We ran r2SCAN+rVV10 on beta-sodium disulfide and found that its net magnetic moment is 0.00 μB/formula unit.